First-principles data

formula & space group & case & theory & remark & result \\
\hline
La3YO6 & #206 & (110) surface plane, LaO3-terminated, with 2 La beneath, from the bulk band edges & DFT-r2SCAN & - & surface electron affinity 0.59 eV \\
zirconium triselenide & #11 & (001) surface plane, terminated by 2 Se, with Zr beneath, from the bulk band edges & DFT-HSE06 & - & surface electron affinity 4.76 eV \\
C3H6MnN4O4 & #29 & (100) surface plane, terminated by a half layer of H, with O beneath, from the bulk band edges & DFT-HSE06 & - & surface electron affinity 1.45 eV \\
LiBr & - & (11-20) film, about 8 Å thick, with F for the outermost Br & DFT-HSE06 & - & electron affinity 1.18 eV \\
In2AlNAs2 & #156 & (11-20) surface plane, 7.9 Å slab & SG4 & - & surface electron affinity 4.32 eV \\
LaFI2 & - & sheet, two layers, turned 180°, I over F & HSE12 & - & electron affinity 3.25 eV \\
Sr3In2P4 & #58 & (100) surface plane, terminated by a half layer of Sr, with In beneath, from the bulk band edges & DFT-HSE06 & - & surface electron affinity 2.28 eV \\
Y2CI2 & #164 & two-dimensional (2D) nanosheet, number of layers: 1 & HSE06+D3 & - & surface electron affinity 4.42 eV \\
rhombohedral YOF & R-3m & (0001) surface, ending in F over Y, from the bulk band edges & DFT-HSE06 & - & surface electron affinity 0.89 eV \\
RbCaBrI2 & #11 & (010) surface plane, 6.9 Å slab & HISS & - & surface electron affinity 2.17 eV \\
C8H18Cu3N12O6S2 & #2 & (1-10) surface plane, terminated by H (out of HN), with a half layer of H, N (out of HN) and H beneath, from the bulk band edges & DFT-HSE06 & - & surface electron affinity 3.33 eV \\
Sr2ScNbO6 & P21/c & (010) surface, ending in 2 O over Sr2ScNbO2, from the bulk band edges & DFT-HSE06 & - & surface electron affinity 2.74 eV \\
MnPdO4 & - & two-dimensional (2D) nanosheet & DFT-HSE06 & - & electron affinity 5.99 eV \\
PbF2 & Fm-3m & (110) surface, ending in PbF2 over PbF2, from the bulk band edges & DFT-r2SCAN & - & surface electron affinity 1.58 eV \\
Cd3HgS4 & #31 & (010) surface plane, 14.3 Å slab & DFT-PBEsol & - & surface electron affinity 4.83 eV \\
ZrPbO4 & I41md & (110) surface, 12.3 Å film & TASK & - & surface electron affinity 5.75 eV \\
HgAs2 & #164 & (0001) surface plane, As-terminated, with As beneath, from the bulk band edges & DFT-HSE06 & - & surface electron affinity 4.37 eV \\
lutetium pyrogermanate & #12 & (110) surface plane, 10.7 Å slab & HLE16 & - & surface electron affinity 3.45 eV \\
La2O2(O2) & #12 & (201) surface plane, O-terminated, with La beneath, from the bulk band edges & DFT-HSE06 & - & surface electron affinity 0.47 eV \\
Sr5Se4Te & #87 & (100) surface plane, 9.9 Å slab & GAM & - & surface electron affinity 2.15 eV \\
filled skutterudite ThRu4P12 & - & (110) surface plane, terminated by a half layer of P, with P beneath, from the bulk band edges & DFT-r2SCAN & - & surface electron affinity 4.67 eV \\
dicalcium manganate & #139 & (101) surface plane, terminated by a half layer of O, with Ca beneath, from the bulk band edges & DFT-HSE06 & - & surface electron affinity 3.28 eV \\
Cs2NaMnF6 & C2/m & (11-1) surface, ending in Cs over F, from the bulk band edges & r2SCAN+U & - & surface electron affinity 3.05 eV \\
BaCu3InS4 & #40 & (100) surface plane, terminated by a half layer of Ba, with S beneath, from the bulk band edges & DFT-r2SCAN & - & surface electron affinity 2.11 eV \\
Hf2PtSe4Te2 & - & two-dimensional (2D) nanosheet & DFT-r2SCAN & doubtful & electron affinity 4.65 eV \\
Ba2CoF6 & #139 & (102) surface plane, terminated by a half layer of F, with Ba beneath, from the bulk band edges & r2SCAN+U & - & surface electron affinity 2.33 eV \\
quadruple perovskite ErCu3Fe4O12 & - & (100) surface plane, terminated by a half layer of Fe, with 2 O beneath, from the bulk band edges & r2SCAN+U & 4f levels left out & surface electron affinity 5.63 eV \\
Ba2Re6S11 & #167 & (01-12) surface plane, terminated by a half layer of S, with BaS beneath, from the bulk band edges & DFT-HSE06 & - & surface electron affinity 2.77 eV \\
BiInS & #12 & (40-1) surface plane, Bi-terminated, with InS beneath, from the bulk band edges & DFT-HSE06 & - & surface electron affinity 4.17 eV \\
LuYO3 & C2 & (110) surface, ending in Lu3O3 over YO3, from the bulk band edges & DFT-r2SCAN & - & surface electron affinity 0.74 eV \\
Sc(NH3)Br3 & #2 & (011) surface plane, terminated by 2 H, with Br beneath, from the bulk band edges & DFT-HSE06 & - & surface electron affinity 2.93 eV \\
InGaAlP3 & #36 & (110) surface plane, 11.6 Å slab & GAM & - & surface electron affinity 3.56 eV \\